Simulation summary

α-ferric oxide | MS-B86bl (remark: other calculations of this phase find no net moment) | magnetic moment per formula unit: 9.96 μB
VPt₃S₈ [No. 10] | LDA (remark: another spin order may be lower) | magnetic moment per formula unit: 1.18 μB
Ta₂ON₂ [No. 29] | r2SCAN | magnetic moment per formula unit: 0.00 μB
W₂BeB₃ [No. 25] | PBEsol | magnetic moment per formula unit: 0.00 μB
Mg3Al2Si3O12 [Ia-3d] | r2SCAN | magnetic moment per formula unit: 0.00 μB
NaSrAlWO6 [F-43m] | r2SCAN+rVV10 | magnetic moment per formula unit: 0.00 μB
BaVC [No. 13] | r2SCAN (remark: the magnetic order is undecided) | magnetic moment per formula unit: 0.0 μB
Ba₃Ca(PF₆)₈ [No. 42] | HSE06+D3 | magnetic moment per formula unit: 0.00 μB
BaMn₂Bi₂ [No. 139] | PBEsol+SOC | magnetic moment per formula unit: 0.00 μB
Li3TlGa2O6 [Pc] | r2SCAN+rVV10 | magnetic moment per formula unit: 0.00 μB
RbNa₄PbSb [No. 160] | r2SCAN | magnetic moment per formula unit: 0.00 μB
Ho₂Ta₂C₃ [No. 12] | r2SCAN (remark: 4f moments left out) | magnetic moment per formula unit: 0.00 μB